First-principles data

We ran DFT (PBE) on W₂SeS₆O₃ (Cmmm) and found that its cell volume is 534.0 Å³ and its number of formula units Z is 2. When CuScW₂O₈ (P2) is calculated with DFT (PBE), the cell volume is 141.0 Å³ and the number of atoms in the cell is 12. We ran DFT (PBEsol) on B1 neptunium monotelluride and found that its cell volume (Z = 4) is 227.2 Å³. When La₂RuTe (R3̄m) is calculated with DFT (PBEsol), the cell volume (hexagonal axes, Z = 3) is 345.2 Å³ and the volume per atom is 28.77 Å³. We ran DFT (PBEsol) on Rh₂CuAl (P2/m) and found that its cell volume (4 atoms) is 52.36 Å³. When AlTlP₂ (I4̄2d) is calculated with DFT (PBEsol), the cell volume (16 atoms) is 374.0 Å³ and the volume per atom is 23.37 Å³. When NbVO₅ (Cm) is calculated with PET-OMAD-S (machine-learned potential), the cell volume (14 atoms) is 181.9 Å³. We ran r2SCAN+rVV10 on Ac₂O₂Te (I4/mmm) and found that its cell volume is 243.3 Å³ and its number of atoms in the cell is 10. We ran r2SCAN meta-GGA on ordered Mg₀.₂Cd₀.₄Hg₀.₄O (P1) and found that its cell volume is 157.8 Å³ and its number of atoms in the cell is 10. When Pb5Se3Te2 (C2/m) is calculated with DFT (PBEsol), the cell volume is 606.4 Å³, the number of formula units Z is 2 and the volume per atom is 30.32 Å³. When PbSnSSe (P4/mmm) is calculated with DFT (PBE), the cell volume is 110.1 Å³ and the number of atoms in the cell is 4. We ran r2SCAN+U on manganese molybdate (Cc) and found that its cell volume (24 atoms) is 289.0 Å³. We ran r2SCAN+rVV10 on Sr2YSbO6 (Fm-3m) and found that its cell volume is 568.8 Å³ and its number of atoms in the cell is 40. We ran DFT (PBE) on ordered Cd₀.₂₅Zn₀.₇₅O (Cm) and found that its cell volume is 215.8 Å³, its number of atoms in the cell is 16 and its volume per atom is 13.48 Å³. We ran r2SCAN+rVV10 on Ti2WAl5 (Pmm2) and found that its cell volume (8 atoms) is 123.3 Å³. We ran PBE+U on Li₂FeOF₃ (P4₁) and found that its cell volume (28 atoms) is 301.0 Å³. We ran HSE06 hybrid DFT on Ba2Ni2O5 (R-3m) and found that its cell volume (hexagonal axes, Z = 3) is 432.3 Å³. When Hf₃S₄Se₂ (P3̄m1) is calculated with rev-vdW-DF2, the cell volume (9 atoms) is 207.2 Å³. We ran r2SCAN meta-GGA on NiPd₄Au (Pmmm) and found that its cell volume is 89.10 Å³ and its number of formula units Z is 1. When ordered Cd₀.₅Zn₀.₅O (R3m) is calculated with MACE-MPA-0 (machine-learned potential), the cell volume (hexagonal axes, 12 atoms) is 174.8 Å³. We ran r2SCAN meta-GGA on Ti₂VPd (P4/mmm) and found that its cell volume is 61.48 Å³ and its number of atoms in the cell is 4. We ran PW91 on Si₂GeC (P4̄m2) and found that its cell volume is 61.24 Å³ and its number of formula units Z is 1. When Ba₄Tc₆O₁₉ (I23) is calculated with r2SCAN meta-GGA, the cell volume (58 atoms) is 823.6 Å³. When WAl₄ (I4/m) is calculated with optB88-vdW, the cell volume (Z = 2) is 154.6 Å³. When Li₂SrTa₂Se₇ (I4/mmm) is calculated with PET-MAD-S 1.6 (machine-learned potential), the cell volume (Z = 2) is 549.2 Å³ and the volume per atom is 22.88 Å³. When NbPdAg (I4mm) is calculated with DFT (PBEsol), the cell volume is 96.81 Å³ and the number of formula units Z is 2. We ran r2SCAN+rVV10 on SrNiAgZn₂ (Cmcm) and found that its cell volume is 386.5 Å³ and its number of formula units Z is 4. We ran SevenNet-l3i5 (machine-learned potential) on ScTa₂Ga₄ (I4/mmm) and found that its cell volume is 249.5 Å³ and its number of atoms in the cell is 14. We ran r2SCAN meta-GGA on 2H delafossite silver cobalt oxide and found that its cell volume is 86.96 Å³ and its number of formula units Z is 2. We ran r2SCAN+rVV10 on Bi₂ZrO₅ (P2₁/c) and found that its cell volume is 879.4 Å³ and its number of atoms in the cell is 64. When TaNb₂W₄Mo (R3̄m) is calculated with r2SCAN meta-GGA, the cell volume (hexagonal axes) is 396.6 Å³ and the number of atoms in the cell is 24. We ran PET-OMAD-S (machine-learned potential) on ordered GeS₀.₄Te₀.₆ (Cm) and found that its cell volume (20 atoms) is 473.9 Å³.